{"formula": "CaTaIr2Al", "sg": "I-4m2", "xc": "PET-OMat-S (machine-learned potential)", "cell volume [Å³]": 195.3, "number of atoms in the cell": 10, "volume per atom [Å³]": 19.53}
{"formula": "K3VTe4", "sg": "I-43m", "xc": "r2SCAN+D3(BJ)-ATM", "conventional cell volume (16 atoms) [Å³]": 589.2}
{"formula": "AlInCu2Co2", "sg": "P-6m2", "xc": "DFT (PBE)", "volume of the conventional unit cell [Å³]": 81.02, "number of formula units Z": 1}
{"formula": "OsCoRbP2", "sg": "I-4m2", "xc": "DFT (r2SCAN)", "volume of the unit cell [Å³]": 202.2, "number of atoms in the cell": 10}
{"formula": "calcium selenate (CaSeO4)", "sg": "Pnma", "xc": "DFT (r2SCAN)", "cell volume V (24 atoms) [Å³]": 370.6}
{"formula": "Co3Cu2", "sg": "C2/m", "xc": "MEAM (force field)", "cell volume V [Å³]": 115.6, "number of formula units Z": 2}
{"formula": "Li2SrTa2O7", "sg": "Cmcm", "xc": "DFT (r2SCAN)", "volume of the unit cell (Z = 4) [Å³]": 564.0, "volume per atom [Å³]": 11.75}
{"formula": "BaCu2GeSe4", "sg": "I222", "xc": "PBE0", "unit-cell volume [Å³]": 420.9, "number of atoms in the cell": 16}
{"formula": "selenium (Se)", "sg": "P3121", "xc": "DFT (LDA)", "unit cell volume (3 atoms) [Å³]": 68.48, "volume per atom [Å³]": 22.83}
{"formula": "aluminum phosphide (AlP)", "sg": "P-6m2", "xc": "DFT (PBEsol)", "unit cell volume (Z = 1) [Å³]": 32.86}
{"formula": "Co3Hf3GeSi2", "sg": "P-62m", "xc": "SevenNet-0 (machine-learned potential)", "conventional cell volume [Å³]": 132.9, "number of formula units Z": 1}
{"formula": "Pb2Pd6Sc", "sg": "P-62m", "xc": "hybrid DFT (HSE06)", "volume of the conventional unit cell [Å³]": 158.5, "number of atoms in the cell": 9, "volume per atom [Å³]": 17.61}
{"formula": "LaZnO2", "sg": "P4mm", "xc": "DFT (r2SCAN)", "volume of the conventional unit cell [Å³]": 1185, "number of atoms in the cell": 80}
{"formula": "NiTb3Si2", "sg": "Pnma", "xc": "DFT (PBE)", "volume of the unit cell (Z = 4) [Å³]": 529.2}
{"formula": "2H-WTe2", "sg": "P63/mmc", "xc": "rev-vdW-DF2", "unit cell volume [Å³]": 154.0, "number of atoms in the cell": 6}
{"formula": "NbTa2CN2", "sg": "Imm2", "xc": "DFT (PBEsol)", "unit cell volume [Å³]": 275.4, "number of formula units Z": 4}
{"formula": "Pb4LiCs3", "sg": "Cmcm", "xc": "DFT (PBE)", "cell volume V [Å³]": 1481, "number of formula units Z": 4, "volume per atom [Å³]": 46.27}
{"formula": "copper(I) sulfide (Cu2S)", "sg": "P43212", "xc": "r2SCANh", "unit cell volume [Å³]": 176.2, "number of formula units Z": 4, "volume per atom [Å³]": 14.68}
{"formula": "In3Se4S", "sg": "R-3m", "xc": "r2SCAN+rVV10", "conventional cell volume (hexagonal axes, 24 atoms) [Å³]": 589.9}
{"formula": "CH7N3O3", "sg": "P21/c", "xc": "HSE06+D3", "cell volume (Z = 4) [Å³]": 464.7}
{"formula": "AlGa3O6", "sg": "R3", "xc": "hybrid DFT (HSE06)", "unit cell volume (hexagonal axes) [Å³]": 279.9, "number of formula units Z": 3}
{"formula": "Mn2PrNaO6", "sg": "Pmn21", "xc": "DFT (r2SCAN)", "cell volume [Å³]": 208.4, "number of atoms in the cell": 20}
{"formula": "Ca2Sb3AsP2", "sg": "P1", "xc": "PET-OMat-S (machine-learned potential)", "conventional cell volume [Å³]": 215.9, "number of formula units Z": 1, "volume per atom [Å³]": 26.99}
{"formula": "TaNb3Pt", "sg": "Cm", "xc": "DFT (PBEsol)", "unit cell volume (Z = 2) [Å³]": 170.0, "volume per atom [Å³]": 17.00}